DFT results

compound & symmetry & case & functional & remark & result \\
\hline
rutile SnO2 & P42/mnm & Al on Sn's site next to Nb on Sn's site & hybrid DFT (HSE06) & - & (0/+) donor level above the valence band 0.38 eV; (0/+) donor level below the conduction band 2.46 eV \\
tin(IV) iodate & P-1, triclinic & Cr substitutional on Sn & r²SCAN+rVV10 with HSE06 band edges & - & (4−/3−) transition level above the valence band 4.13 eV; (4−/3−) transition level below the conduction band 0.08 eV \\
cesium hexachlorogermanate & Fm-3m, cubic & H interstitial & r²SCAN+rVV10 with HSE06 band edges & - & (0/+) donor level above the valence band 2.65 eV; (0/+) donor level below the conduction band 0.81 eV; (−/0) acceptor level above the valence band 3.11 eV; (−/0) acceptor level below the conduction band 0.35 eV \\
Sc2S3 & C2/m & S vacancy, site 4i at 0.26 0 0.76 & hybrid DFT (HSE06) & further charges may be stable & (+/2+) double donor level above the valence band 1.86 eV; (+/2+) double donor level below the conduction band 0.06 eV; (0/+) donor level above the valence band 1.90 eV; (0/+) donor level below the conduction band 0.01 eV \\
AgGaSiSe4 & I-4, tetragonal & Se vacancy & hybrid DFT (HSE06) & - & (0/2+) transition level above the valence band 0.57 eV; (0/2+) transition level below the conduction band 2.07 eV; (−/0) acceptor level above the valence band 1.52 eV; (−/0) acceptor level below the conduction band 1.12 eV; (2−/−) double acceptor level above the valence band 2.00 eV; (2−/−) double acceptor level below the conduction band 0.64 eV \\
LaZnSbO & P4/nmm, tetragonal & C substitutional on Sb & hybrid DFT (HSE06) & - & (−/0) acceptor level above the valence band 0.01 eV; (−/0) acceptor level below the conduction band 0.57 eV \\
kermesite (antimony oxysulfide) & - & Sn substitutional on Sb, 2i position, fractional coordinates 0.33, 0.85, 0.59 & DD-RSH-CAM & further charges may be stable & (−/+) transition level above the valence band 0.83 eV; (−/+) transition level below the conduction band 1.34 eV \\
Dy2O3 & Ia-3 & interstitial Co & r²SCAN with HSE06 band edges & 4f levels left out & (0/+) donor level above the valence band 4.20 eV; (0/+) donor level below the conduction band 1.28 eV; (−/0) acceptor level above the valence band 4.56 eV; (−/0) acceptor level below the conduction band 0.92 eV \\
CsSm(CO3)2 & C2/c & Zr on Sm's site & r²SCAN with HSE06 band edges & 4f levels left out & (0/+) donor level above the valence band 4.30 eV; (0/+) donor level below the conduction band 1.75 eV \\
Ba3Nb2O2(PO4)4 & P-1, triclinic & O self-interstitial & DD-RSH-CAM & - & (2+/3+) triple donor level above the valence band 1.81 eV; (2+/3+) triple donor level below the conduction band 5.40 eV; (+/2+) double donor level above the valence band 1.86 eV; (+/2+) double donor level below the conduction band 5.35 eV; (0/+) donor level above the valence band 2.83 eV; (0/+) donor level below the conduction band 4.38 eV \\
Sc(TeO3)F & Pnna & V on Sc's site & hybrid DFT (HSE06) & - & (0/+) donor level above the valence band 1.29 eV; (0/+) donor level below the conduction band 3.31 eV; (−/0) acceptor level above the valence band 3.31 eV; (−/0) acceptor level below the conduction band 1.29 eV \\
monoclinic zirconium dioxide & - & O self-interstitial & hybrid DFT (HSE06) & further charges may be stable & (0/2+) transition level above the valence band 0.94 eV; (0/2+) transition level below the conduction band 4.27 eV; (2−/0) transition level above the valence band 2.51 eV; (2−/0) transition level below the conduction band 2.69 eV \\